{"compound": "La8Pt5AuPb2", "space_group": "Fmm2", "method": "PET-OMAD-S (machine-learned potential)", "volume of the unit cell (64 atoms) [Å³]": 1712}
{"compound": "rock-salt rubidium hydride", "method": "r²SCAN+rVV10", "volume of the unit cell (8 atoms) [Å³]": 210.4}